First-principles data

La2Pt4AgGa3 (space group P-4m2) / r²SCAN / Drude plasma frequency: 3.96 eV / rms Fermi velocity ⟨v_F²⟩^(1/2): 5.65 ×10⁵ m/s / bulk resistivity × electron mean free path: 18.5 ×10⁻¹⁶ Ω m² / min. plasma freq.: 3.57 eV / largest principal plasma frequency: 4.14 eV / product of bulk resistivity and mean free path (ρ0λ) along the optimal axis: 16.3 ×10⁻¹⁶ Ω m²
KTl2NpF8 (space group I-4m2) / r2SCAN+U / saturation magnetic polarisation Js: 0.11 T
Ti2Pd3Au2 (space group C2/m) / r²SCAN / ε2^inter(3 eV): 24 / ε2^inter(5 eV): 6.8
SrPS4 (space group P-1) / r²SCAN / hole effective mass (harmonic mean over directions): 0.784 m0
BaCuZn2F8 (space group P-1) / HSE06 / maximum absolute local magnetic moment on Cu (atomic-sphere integration): 0.83 μ_B
RbLa4As2Te3 (space group P63/mmc) / r²SCAN / γ (most stable face and termination): 0.41 J m-2 / work function Φ for the most stable facet and termination: 0.76 eV
Si(110)/Ni2Si interface, with N segregation / r2SCAN with HSE06 band edges (remark: this method failed its lab check) / electron injection barrier: 0.56 eV / hole injection barrier: 0.56 eV
C20H10F4I2N4 (space group P-1) / r2SCAN+rVV10 / nearest-neighbour bond length d(C–H): 1.08 angstrom / nearest-neighbour bond length d(C–F): 1.33 angstrom / nearest-neighbour bond length d(C–N): 1.33 angstrom / nearest-neighbour C–C distance: 1.39 angstrom / nearest-neighbour bond length d(C–I): 2.07 angstrom
Ba3InCl3F6 (space group P63/m) / r²SCAN / ν of the strongest IR band: 169 1/cm / absolute infrared intensity of the most intense band: 392 km/mol / total IR intensity: 2597 km/mol / highest infrared-active longitudinal optical mode frequency: 452 1/cm
Ag2YGaGeO6 (space group C2), at 6 GPa / PBEsol / hole effective mass (harmonic mean over directions): 2.205 m0
FePd2Se2 (space group Ibam) / OFR2 / net magnetization: 0.00 μB/atom
Cs10O3Br4 (space group I4/mmm) / HSE06 / calculated minimum vertical gap between the valence and conduction bands: 1.72 eV / calculated E_gap with SO coupling: 1.72 eV
Pd5PtGa2 (space group Pbam) / r²SCAN / unscreened intraband plasma energy: 4.40 eV / minimum unscreened ħω_p over polarizations: 4.22 eV / quasi-static Q_LSPR (−ε1/ε2) at 633 nm: 0.00 / solar absorptivity of the opaque material: 38 % / T_vis of a 10 nm film: 14 % / width of the hyperbolic region: 0.00 eV
NbMoS4 (space group R3m), 1 + 1 superlattice / r2SCAN+D3(BJ) / ρ_calc: 4.758 g cm⁻³ / average nearest-neighbor distance: 2.435 angstrom / length of lattice vector a: 3.253 angstrom / unit-cell edge length c: 36.22 angstrom / mean interatomic distance between molybdenum and its 6 nearest neighbouring atoms: 2.419 angstrom / mean interatomic distance between niobium and its 6 nearest neighbouring atoms: 2.453 angstrom
Be3ZnS2Se2 (space group Cmm2) / DD-r2SCANH / calculated largest gap near EF: 3.945 eV / calculated HOMO-LUMO energy gap ΔEHL: 3.945 eV
Zr5AuIn4 (space group P4/mmm) / r²SCAN / resistivity–mean free path product along the worst axis: 33.3 ×10⁻¹⁶ Ω m²
PbZrO3 (space group Cm) / r²SCAN / principal EFG component Vzz at the Zr site: 3.75 ×10²¹ V/m² / asymmetry parameter of the electric field gradient at Zr: 0.42 / Zr quadrupolar coupling constant CQ (absolute value): 16.0 MHz / highest NQR transition frequency for Zr: 4.63 MHz
Ca6Co3FeO12 (space group C2) / r2SCAN+U / V/N: 11.2 Å³/atom
α-Sb2Te3, substitutional As on the Te site, site 6c at 0 0 0.21, in the growth that favours it most / r2SCAN+rVV10 with HSE06 band edges / defect formation energy with EF halfway between the VBM and CBM: -0.01 eV
SnCF8 (space group P21/c) / r2SCAN+rVV10 / V/N: 12.7 Å³/atom
LuNbO4 (space group I41/amd) / vdW-DF-C09 / electron effective mass m*: 0.95 m0
Fr2NiVS4 (space group Fddd) / r2SCAN+rVV10 / calculated minimum vertical gap between the valence and conduction bands: 0.46 eV / calculated E_gap with SO coupling: 0.44 eV
MoNi2Pt9 (space group P4/mmm) / r²SCAN / V/N: 14.7 Å³/atom
LaYS2 (space group R-3m) / r²SCAN / T_vis of a 10 nm film: 72 % / width of the hyperbolic region: 0.00 eV / mean imaginary dielectric constant ε₂ due to interband transitions at wavelengths of 800 to 2500 nm: 7.0